Within DFT-r2SCAN, CGa2S (I-42d) is found to have a formation energy per atom of -0.31 eV per atom.

Ca3In4Y (P4/mmm) was studied in DFT-r2SCAN, where its formation energy per atom equals -0.59 eV per atom.

Ni12GeSb3 (P4/mmm) was studied in DFT-r2SCAN, where its formation energy per atom equals -0.12 eV per atom.

C2H5ClZn (Pbca) was studied in r2SCAN+rVV10, where its formation energy per atom equals -0.31 eV per atom.

Ag4Ba2PbSn3 (P-4m2) was studied in GAM, where its formation energy per atom equals -0.12 eV per atom.

AtBr5V2 (C2) was studied in r2SCAN+U+rVV10, where its formation energy per atom equals -0.89 eV per atom.

Within r2SCAN+rVV10, CePr2Rb3Se6 (C2/m) is found to have a formation energy per atom of -2.02 eV per atom.

Within r2SCAN+rVV10, LaSn2Te4 (Cmcm) is found to have a formation energy per atom of -0.77 eV per atom.

NpO5RbTi (C2/c) was studied in r2SCAN+U, where its formation energy per atom equals -3.02 eV per atom.

Co8Ir2Ni (C2/m) was studied in r2SCAN+rVV10 (remark: doubtful: it includes the strain energy of another functional's geometry), where its formation energy per atom equals 0.02 eV per atom.

Within WC, Ag2Pd5Sc (I4/mmm) (remark: doubtful: it includes the strain energy of another functional's geometry) is found to have a formation energy per atom of -0.46 eV per atom.

STa54 (P4/mmm) (non-spin-polarized) was studied in DFT-r2SCAN, where its formation energy per atom equals -0.01 eV per atom.